Crystal	Space group	Method	Formation energy [eV/atom]
monoclinic TiW<sub>5</sub>	No. 12	HSE	-0.1